Calculated properties

ordered LiBa<sub>0.5</sub>Ca<sub>0.5</sub>As in P-3m1
functional: AM05
E<sub>form</sub>: -0.99 eV/atom

ordered ZrTaSe<sub>3.5</sub>Te<sub>0.5</sub> in Pm
functional: r2SCAN+D3(BJ)
E<sub>form</sub>: -1.13 eV/atom

Zn<sub>3</sub>Ti<sub>2</sub>O<sub>7</sub> in Cmc2<sub>1</sub>
functional: r²SCAN
E<sub>form</sub>: -2.42 eV/atom

Sr10Cu5W2Mo3O30 in P-1
functional: r²SCAN
E<sub>form</sub>: -2.44 eV/atom

MgAlH5 in C2221
functional: r2SCAN+rVV10
E<sub>form</sub>: -0.16 eV/atom

P<sub>2</sub>Se in P2<sub>1</sub>/m
functional: HSE06+D3(BJ)
remark: doubtful: it includes the strain energy of another functional's geometry
E<sub>form</sub>: -0.01 eV/atom

Ag2PdBr2Cl2 in Cmce
functional: r2SCAN+rVV10
E<sub>form</sub>: -0.54 eV/atom

CaCd2Al2Se6 in P1
functional: r²SCAN
E<sub>form</sub>: -1.07 eV/atom

TaAu<sub>3</sub> in P-6m2
functional: GGA-PBEsol
E<sub>form</sub>: -0.04 eV/atom

Ga<sub>7</sub>As<sub>6</sub>P in I-4m2
functional: DFT-LDA
remark: doubtful: it includes the strain energy of another functional's geometry
E<sub>form</sub>: -0.34 eV/atom

Zr<sub>2</sub>FeCo<sub>2</sub> in Immm
functional: r²SCAN
E<sub>form</sub>: -0.20 eV/atom

C<sub>10</sub>H<sub>13</sub>BrN<sub>2</sub>O<sub>4</sub> in P2<sub>1</sub>
functional: r2SCAN+rVV10
E<sub>form</sub>: -0.28 eV/atom

Co3Al2Si in P-3m1
functional: MS1
remark: doubtful: it includes the strain energy of another functional's geometry
E<sub>form</sub>: -0.64 eV/atom

LaPd<sub>5</sub>Sb<sub>2</sub> in Immm
functional: r²SCAN
E<sub>form</sub>: -0.65 eV/atom

CaBi<sub>2</sub>O<sub>4</sub> in C2/m
functional: HSE06+D3
E<sub>form</sub>: -1.74 eV/atom

TiNbMoAl in F-43m
functional: r²SCAN
E<sub>form</sub>: -0.28 eV/atom

Ru2Ir2BeSi2 in Pnma
functional: r²SCAN
E<sub>form</sub>: -0.58 eV/atom

SnC in R3m
functional: GGA-PBEsol
E<sub>form</sub>: 0.75 eV/atom

Y<sub>2</sub>ZrO<sub>5</sub> in Cmcm
functional: r²SCAN
E<sub>form</sub>: -3.81 eV/atom

ZrSnTe<sub>4</sub> in Imm2
functional: r²SCAN
remark: doubtful: it includes the strain energy of another functional's geometry
E<sub>form</sub>: -0.60 eV/atom

Ca2PtGeP4 in P1
functional: r²SCAN
E<sub>form</sub>: -0.89 eV/atom

BaCuSF in P4/nmm
functional: vdW-DF2
E<sub>form</sub>: -2.25 eV/atom

SrUBr<sub>6</sub> in C2/c
functional: r2SCAN+rVV10
E<sub>form</sub>: -1.88 eV/atom

Sn<sub>2</sub>BiSbSe<sub>2</sub>S<sub>3</sub> in Cm
functional: DFT-LDA
E<sub>form</sub>: -0.39 eV/atom

Zn<sub>3</sub>Mo<sub>2</sub>O<sub>9</sub> in P2<sub>1</sub>/m
functional: r2SCANh
E<sub>form</sub>: -1.92 eV/atom

Zn2GaAl2 in P-3m1
functional: r²SCAN
E<sub>form</sub>: 0.16 eV/atom

iseite (Mn<sub>2</sub>Mo<sub>3</sub>O<sub>8</sub>)
functional: BEEF-vdW
E<sub>form</sub>: -1.84 eV/atom

Fe<sub>4</sub>PtCo<sub>3</sub> in C2/m
functional: GGA-PBEsol
E<sub>form</sub>: 0.00 eV/atom

Ca<sub>4</sub>TiSn<sub>3</sub>Si<sub>4</sub>O<sub>20</sub> in P-1
functional: PBE0
E<sub>form</sub>: -2.75 eV/atom

α-V<sub>2</sub>O<sub>5</sub> in Pmmn
functional: HSEsol
E<sub>form</sub>: -2.39 eV/atom
observed: formation enthalpy -1552 kJ/mol (298 K)

PdPt<sub>5</sub>Cu<sub>6</sub> in P2/m
functional: r²SCAN
E<sub>form</sub>: -0.15 eV/atom

NiAg<sub>3</sub> in P4/mmm
functional: OFR2
E<sub>form</sub>: 0.15 eV/atom